formula & symmetry & method & result \\
\hline
rhombohedral C1 Ge3 Pb6 & R3m & PET-OMAD-S (machine-learned potential) & unit cell volume (hexagonal axes) 920.3 Å³; number of formula units Z 3 \\
rhombohedral Br1 Cs1 F6 & R$\bar{3}$ & PBEsol & unit cell volume (hexagonal axes) 442.6 Å³; number of formula units Z 3 \\
spinel ZnGa2O4 & Fd-3m & LDA & unit cell volume (56 atoms) 561.1 Å³ \\
monoclinic Mn1 O6 Rb1 W1 Y1 & P2$_{1}$ & r2SCAN+U & unit cell volume (20 atoms) 283.2 Å³ \\
Be3H4F2 & P1 & PBE0 & unit cell volume (Z = 1) 99.00 Å³ \\
MgZn3Se4 & P-43m & PBEsol & unit cell volume 186.5 Å³; number of formula units Z 1 \\
Pb3Nb2SnO9 & P-3m1 & HSE06 & unit cell volume 201.2 Å³; number of formula units Z 1 \\
monoclinic Ba1 P2 Zr1 & C2/m & HSE06 & unit cell volume (Z = 2) 197.7 Å³; volume per atom 24.71 Å³ \\
monoclinic Al1 Co2 Nb2 & C2/m & PBEsol & unit cell volume 140.3 Å³; number of formula units Z 2 \\
Zn2Fe3MoO8 & Cm & HSE06 & unit cell volume 305.8 Å³; number of formula units Z 2; volume per atom 10.92 Å³ \\
K2UPuTe4 & P2/m & r2SCAN+rVV10 & unit cell volume (8 atoms) 293.2 Å³ \\
orthorhombic As2 Cd1 & Aea2 & r2SCAN+rVV10 & unit cell volume 1297 Å³; number of formula units Z 16 \\
C15 ScAl$_{2}$ & Fd$\bar{3}$m & r²SCAN & unit cell volume (Z = 8) 431.4 Å³ \\
KFeO2 & Pbca & PET-OMATPES (a learned potential that was trained on r2SCAN), at its own relaxed structure and not DFT's & unit cell volume 1004 Å³; number of atoms in the cell 64; volume per atom 15.68 Å³ \\
monoclinic B1 Ge1 O5 Sc1 & C2/c & r²SCAN & unit cell volume 291.5 Å³; number of atoms in the cell 32 \\
cubic Cl6 Cs2 Li1 Tl1 & Fm$\bar{3}$m & PET-OMat-S (machine-learned potential) & unit cell volume (Z = 4) 1191 Å³ \\
tetragonal Al5 Co9 Pt1 Te2 & I4mm & r²SCAN & unit cell volume (34 atoms) 463.8 Å³ \\
trigonal As1 Bi1 Ga1 In1 & P3m1 & PBEsol & unit cell volume 358.6 Å³; number of formula units Z 3; volume per atom 29.88 Å³ \\
orthorhombic Ca1 O4 Te1 & Pbcn & r²SCAN & unit cell volume (24 atoms) 332.4 Å³; volume per atom 13.85 Å³ \\
monoclinic B2 Ge3 P2 Si1 & C2 & MS-PBEl & unit cell volume 263.8 Å³; number of atoms in the cell 16 \\
Ti3RuO8 & Immm & r²SCAN & unit cell volume (24 atoms) 252.0 Å³; volume per atom 10.50 Å³ \\
Rb4Na2PAs & P-6m2 & HSE06 & unit cell volume 282.3 Å³; number of formula units Z 1; volume per atom 35.28 Å³ \\
NaCl-type YbS & - & OFR2 & unit cell volume 165.7 Å³; number of formula units Z 4 \\
HfPt7 & Fm-3m & TM & unit cell volume 494.6 Å³; number of atoms in the cell 32 \\